Calculated properties

- RuRh3Al4 (P4/mmm): r²SCAN volume of the unit cell (8 atoms) 105.6 Å³
- zinc blende SiGe: GFN1-xTB (tight binding) volume of the unit cell 185.1 Å³, number of formula units Z 4, volume per atom 23.14 Å³
- ordered NbSnS3.5Se0.5 (P3m1): rVV10 volume of the unit cell (12 atoms) 265.7 Å³, volume per atom 22.14 Å³
- CaMgF4 (C2/c): r²SCAN volume of the unit cell (Z = 4) 293.5 Å³
- LiPt4Te4 (P-3m1): r2SCAN+D4 volume of the unit cell (9 atoms) 199.3 Å³, volume per atom 22.14 Å³
- Nb3Rh (Fm-3m): PET-OMat-S (machine-learned potential) volume of the unit cell (16 atoms) 273.6 Å³, volume per atom 17.10 Å³
- Sc2NbB6 (P6/mmm): TM volume of the unit cell 85.54 Å³, number of atoms in the cell 9, volume per atom 9.504 Å³
- TaS2 (R-3m): PBE+D3(BJ) volume of the unit cell (hexagonal axes, 18 atoms) 337.5 Å³
- Rb3NaH4Po4 (Imm2): LDA volume of the unit cell 707.2 Å³, number of formula units Z 2
- Cs2NaCuCl6 (Fm-3m): r2SCAN+rVV10 volume of the unit cell 1058 Å³, number of atoms in the cell 40
- MgZrO3 (R-3): r²SCAN volume of the unit cell (hexagonal axes) 348.0 Å³, number of formula units Z 6, volume per atom 11.60 Å³
- BiNbO4 (C2): r²SCAN (remark: doubtful: two programs disagree under PBEsol) volume of the unit cell 185.5 Å³, number of formula units Z 2